First-principles data

Cu₂MgAu (P4/mmm, #123) by HISS → DOS near E_F (about ±0.2 eV) 0.227 states/eV per atom, average electron speed at the Fermi level 13.38 10⁵ m/s, Hill shear modulus 41.09 GPa, Hill-averaged Young's modulus 108.7 GPa, second-order elastic constant C11 135.0 GPa, second-order elastic constant C12 94.62 GPa
platinum (Pt) (R3̄m, #166) by DFT-HSE06 → DOS near E_F (about ±0.2 eV) 1.088 states/eV per atom, average electron speed at the Fermi level 5.818 10⁵ m/s
AlCu₂ (Fm3̄m, #225), at the lattice parameters of Au₂Al by vdW-DF3-opt2 → DOS near E_F (about ±0.2 eV) 0.454 states/eV per atom, average electron speed at the Fermi level 9.909 10⁵ m/s
(001) Ru₆WTi₅ surface (Immm, #71), 6.5 Å thick film by DFT-r2SCAN (remark: doubtful) → DOS near E_F (about ±0.2 eV) 0.732 states/eV per atom
PtLaSi₂ (Cmcm, #63) by DFT-r2SCAN → DOS near E_F (about ±0.2 eV) 0.437 states/eV per atom
Pd₂PtFe₃ (Pmmm, #47) by DFT-HSE06 → DOS near E_F (about ±0.2 eV) 0.399 states/eV per atom, spin polarization ratio near the Fermi energy -54.18 %, largest single-site spin moment (m_max) 3.451 μ_B
Al₃Zn₂Mg (Cmmm, #65), at the lattice parameters of MgZn₂Ga₃ by OFR2 → DOS near E_F (about ±0.2 eV) 0.352 states/eV per atom
YZn2Al (R-3m), on the lattice of YPd2Al by PBEsol+SOC → DOS near E_F (about ±0.2 eV) 0.425 states/eV per atom, average electron speed at the Fermi level 6.101 10⁵ m/s
Pt₃Sc₂Ca (P4/mmm, #123), ε_[001] = +1.5%, uniaxial by mBEEF → DOS near E_F (about ±0.2 eV) 0.526 states/eV per atom
(112̄0) Al₂TaTi₃C₂ surface (P3m1, #156), 7.6 Å thick film by DFT-HSE06 → DOS near E_F (about ±0.2 eV) 0.380 states/eV per atom
Ce3Co2Zn2 (C2/m), at 6 GPa by SOGGA → DOS near E_F (about ±0.2 eV) 1.468 states/eV per atom
MgY3Al2 (P4/mmm) by DFT-PBEsol → DOS near E_F (about ±0.2 eV) 0.598 states/eV per atom, Hill shear modulus 34.80 GPa, Hill-averaged Young's modulus 87.25 GPa, second-order elastic constant C11 81.99 GPa, second-order elastic constant C12 44.87 GPa, second-order elastic constant C13 50.91 GPa
AlMg₃ (Pm3̄m, #221) by DFT-HSE06 → DOS near E_F (about ±0.2 eV) 0.358 states/eV per atom
Ga₂Zn₂Pt₂Mg (R3̄m, #166) by DFT-r2SCAN → DOS near E_F (about ±0.2 eV) 0.221 states/eV per atom
Sc₃MgO (Pm3̄m, #221), under +3% shear between [110] and [001] by r2SCAN-L → DOS near E_F (about ±0.2 eV) 0.547 states/eV per atom, energy relative to the unstrained structure 3.994 meV atom⁻¹, shear stress τ 2.351 GPa
AuIrHf₄ (P4/mmm, #123) by DFT-HSE06 → DOS near E_F (about ±0.2 eV) 0.338 states/eV per atom, Hill shear modulus 70.54 GPa, Hill-averaged Young's modulus 183.3 GPa, second-order elastic constant C11 243.1 GPa, second-order elastic constant C12 98.52 GPa, second-order elastic constant C13 122.7 GPa
alpha′-InAg₃ (Pm3̄m, #221), under +1.12% shear between [001] and [110] by DFT (LDA) → DOS near E_F (about ±0.2 eV) 0.284 states/eV per atom, average electron speed at the Fermi level 12.48 10⁵ m/s, energy relative to the unstrained structure -0.008 meV atom⁻¹, shear stress τ 0.191 GPa
InZr₆Si (Pm3̄, #200) by WC → DOS near E_F (about ±0.2 eV) 1.336 states/eV per atom
Hf₆TaZr (Amm2, #38) by HSEsol → DOS near E_F (about ±0.2 eV) 0.635 states/eV per atom
AuCu3In2 (Amm2) by DFT-PBEsol → DOS near E_F (about ±0.2 eV) 0.232 states/eV per atom, isotropically averaged Drude plasma energy 7.680 eV, bulk resistivity × MFP, directional mean 10.25 10⁻¹⁶ Ω m²
FeCo2Al3 (P4/mmm) by DFT (LDA) → DOS near E_F (about ±0.2 eV) 0.588 states/eV per atom, spin polarization ratio near the Fermi energy -48.39 %, largest single-site spin moment (m_max) 0.482 μ_B
CuCo₃Ti₄ (Pmmm, #47), under +4.5% shear between [100] and [010] by r2SCAN+rVV10 (remark: doubtful) → DOS near E_F (about ±0.2 eV) 0.617 states/eV per atom, spin polarization ratio near the Fermi energy 43.96 %, largest single-site spin moment (m_max) 1.442 μ_B, energy relative to the unstrained structure 7.829 meV atom⁻¹, shear stress τ 4.123 GPa
Ti2Au2C (R-3m), (10-11) surface, 7.9 Å film by AM05 (remark: doubtful) → DOS near E_F (about ±0.2 eV) 0.682 states/eV per atom
MgCd2SnO4 (Imm2), at 5 GPa by DFT-HSE06 → DOS near E_F (about ±0.2 eV) 0.022 states/eV per atom